First-principles data

Calculations on a (10-10)-oriented surface of Nb2Fe3Al intermetallic [P63/mmc, no. 194] with r²SCAN yield a surface energy of 2.6 J m⁻².
Calculations on AgSnP14 (silver tin phosphide) [Pnma, no. 62] with r²SCAN yield a Fermi-level density of states of 0.25 per eV per atom.
Calculations on C4H8AgBF4S2 [P-1, no. 2] with r2SCAN with spin–orbit coupling yield a spin splitting ΔE_VB of 0.00 meV, a k-linear spin-splitting coefficient of the valence band of 0.00 eV Å, a spin-orbit-induced spin splitting in the conduction band of 0.00 meV and a spin-splitting parameter α of the conduction band of 0.00 eV Å.
With r²SCAN, we obtain for Cu2SSe3SiZn [Cm, no. 8] a highest lattice vibrational frequency of 475 cm⁻¹, a highest Γ-point LO phonon wavenumber of 475 cm⁻¹, an average phonon wavenumber of 189 cm⁻¹, an equivalent Debye temperature for the first phonon frequency moment of 362 K, a largest phonon band gap of 85 cm⁻¹ and a ZPVE of 35.1 meV atom⁻¹.
With HISS, we obtain for CaMnF6 (calcium manganese fluoride) [R-3, no. 148] (+1.5% biaxial (0001) strain at constant perpendicular cell length) a lowest optical-branch frequency at the BZ center (negative for an imaginary mode) of 32.88 cm⁻¹.
Calculations on YNi2Si2 (yttrium nickel silicide) [P4/nmm, no. 129] with r²SCAN yield a V_zz(Y) of 2.92 ×10²¹ V/m² and an asymmetry parameter η of the Y EFG tensor of 0.00.
Calculations on P21/c SrBiO3(10-1) on P42/mnm GeO2(110) with r2SCAN+rVV10 yield an ideal work of separation of 2.03 J m⁻², a shortest film–substrate distance of 1.81 Å and an interface dipole potential step ΔV of -2.51 eV.
Calculations on a PbS(100) (Fm-3m)/BaZnO2(01-12) (P3121) stack with r2SCAN+rVV10 yield an ideal work of separation of 0.969 J m⁻², a shortest film–substrate distance of 2.20 Å and an interface dipole potential step ΔV of 0.268 eV.